{"compound": "Ba5Er8Zn4O21", "space_group": "I4/m", "method": "r2SCAN", "C11 [GPa]": 244, "C12 [GPa]": 82.5, "C13 [GPa]": 70.8, "C33 [GPa]": 304, "C44 [GPa]": 45.4, "C66 [GPa]": 64.8}
{"compound": "Au2P2Se6", "space_group": "C2/m", "method": "r2SCAN+rVV10", "C46 [GPa]": -0.7}